formula; method; remark; p-SBH [eV]
Ag(100)/BiOBr monolayer junction; r2SCAN+rVV10 with HSE06 band edges; this method failed a lab check: a barrier's change between two contacts, against spectra; 3.586
crystalline Ru3Pt on amorphous ZrO2 with 7 O/nm² between them; r2SCAN with HSE06 band edges; "a learned potential made the glass; doubtful"; 2.183
crystalline Ti3Ru in contact with a-HfO2, with 4.5 O/nm² at the interface; r2SCAN with HSE06 band edges; "a learned potential made the glass; doubtful"; 4.208
TlSi in contact with a-Al2O3; r2SCAN with HSE06 band edges; "a learned potential made the glass; doubtful"; 4.27